Calculated properties

With r2SCAN meta-GGA, we obtain for tetragonal cobalt manganese nitride (CoMn2N2) (I4/mmm, #139) a maximum sphere-projected spin moment of 3.37 Bohr magnetons.

Calculations on Ti2RuIr (Fm-3m) with r2SCAN meta-GGA yield a V/N of 14.6 Å³/atom.

With PET-MAD-S 1.6 (machine-learned potential), we obtain for Y2Zn2AsSbO2 (P4mm) a C44 of 16.48 GPa, a ν_VRH of 0.326, a longitudinal wave velocity of the polycrystalline aggregate of 4.316 km s⁻¹, a transverse sound velocity v_t of the polycrystalline aggregate of 2.195 km s⁻¹ and a Θ_D (elastic) of 277.6 K.

With PBE0, we obtain for Sr on Hf's site next to Ta on Hf's site in monoclinic HfO2 (P21/c) a (0/-1) acceptor level above the valence band of 1.31 eV and a (-1/-2) double acceptor level above the valence band of 5.39 eV.

Experimentally, Fe3O4 (magnetite, Fd-3m) has a formation enthalpy of -1118.4 kJ/mol (298.15 K). With r2SCAN+U, we obtain for monoclinic triiron tetraoxide (Fe3O4) (C2/m, #12) a formation energy from the elements of -1.64 eV atom⁻¹.

Calculations on monoclinic BiP2O7 (P21, #4) with r2SCAN meta-GGA yield an intraband plasma frequency of 1.48 eV, a root mean square (RMS) electron velocity on the Fermi surface of 2.12 ×10⁵ m/s, a product of resistivity and mean free path of 52.4 ×10⁻¹⁶ Ω m², a lowest plasma frequency ω_p of 0.40 eV, a highest plasma frequency ω_p in any direction of 2.13 eV and a ρ × λ (best axis) of 27.0 ×10⁻¹⁶ Ω m².

Calculations on MnRh12Ir3 (P4/mmm) with r2SCAN meta-GGA yield a calculated band gap E_g of 0.00 eV.

With r2SCAN meta-GGA, we obtain for Pd3Mg2In (P-3m1) a V/N of 16.3 Å³/atom.

Calculations on amorphous Al2O3–SiO2 (38.9 mol% Al2O3, 61.1 mol% SiO2) with r2SCAN+rVV10 (remark: a learned potential made the glass) yield a mass density (ρ) of 2.72 g/cc.

With r2SCAN+rVV10 with HSE06 band edges, we obtain for Fm-3m Li2O(111) on Pnma NdBO3(011) (remark: 4f levels left out) a VBO (Li2O relative to NdBO3) of 0.145 eV and a CBO (Li2O relative to NdBO3) of 0.390 eV.

With r2SCAN with HSE06 band edges, we obtain for a missing boron atom in hexagonal Sr3SbBO3 (P63/mmc, #194) a (0/-1) acceptor level above the valence band of 0.07 eV, a (0/-1) acceptor level below the conduction band of 2.85 eV, a (-1/-2) double acceptor level above the valence band of 0.84 eV, a (-1/-2) double acceptor level below the conduction band of 2.08 eV, a (-2/-3) triple acceptor level above the valence band of 1.26 eV and a (-2/-3) triple acceptor level below the conduction band of 1.66 eV.

Calculations on Mg on Cu's site in CuIn3P2Te2 (P-4m2) (in the growth that favours it most) with r2SCAN+rVV10 with HSE06 band edges yield an E_f(q = +1, E_F = E_VBM) of -0.09 eV and an E_f(q = 0, E_F = E_VBM) of 0.71 eV.

With HSE06 hybrid DFT, we obtain for cubic zirconium rhodium boride (ZrRh3B) (Pm-3m, #221) a lowest optical-branch frequency at the BZ center (negative for an imaginary mode) of 128.1 cm^-1.

With r2SCAN meta-GGA, we obtain for a (010) slab of orthorhombic potassium thallium copper chloride (KTlCu2Cl4) (I222, #23) (14.7 Å thick film) a calculated band gap E_g of 2.91 eV.

With N12, we obtain for tetragonal Sr3Sc2O5S (P4/mmm, #123) (remark: without LO-TO splitting) a highest optical phonon frequency at Γ of 750 cm^-1.

With r2SCAN meta-GGA, we obtain for rhombohedral vanadium palladium carbide (V2Pd2C) (R-3m, #166) an average QTAIM charge of V of 1.30 e, an average QTAIM charge of Pd of -0.42 e and an average QTAIM charge of C of -1.76 e.

Calculations on Al3B2Sb5 (I-4m2) (-4.5% biaxial strain in the (001) plane) with LAK yield a calculated band gap E_g of 0.45 eV.

Calculations on InGaB2N4 (R3m) with r2SCAN+rVV10+SOC yield a V/N of 9.4 Å³/atom.

Calculations on rhombohedral NaNCO (R-3, #148) with r2SCAN+D3(BJ)-ATM yield a V/N of 17.4 Å³/atom.

With r2SCAN+rVV10, we obtain for orthorhombic gold tin antimonide (AuSn3Sb2) (Immm, #71) an elastic stiffness constant C44 of 24.4 GPa, an elastic stiffness constant C55 of 19.8 GPa and an elastic stiffness constant C66 of 24.1 GPa.

With HSE06 hybrid DFT, we obtain for Al on Mg's site in spinel MgSc2Se4 (Fd-3m) a (+1/0) donor level above the valence band of 2.00 eV and a (+1/0) donor level below the conduction band of 0.03 eV.

Calculations on tetragonal Pb4MgTeSe4 (I4/m, #87) with r2SCAN meta-GGA yield a lowest optical-branch frequency at the BZ center (negative for an imaginary mode) of 23.46 cm^-1.

Calculations on Ca2Pt3Ge4 (Cmce) with r2SCAN meta-GGA yield a Ca-3d N(E_F) per eV per Ca atom of 0.30, a Pt-5d N(E_F) per eV per Pt atom of 0.32, a Ge-4s N(E_F) per eV per Ge atom of 0.063 and a Ge-4p N(E_F) per eV per Ge atom of 0.37.

With r2SCAN meta-GGA, we obtain for triclinic potassium lead copper fluoride (KPb2CuF8) (P-1, #2) a CBM effective mass of 6.40 m_0.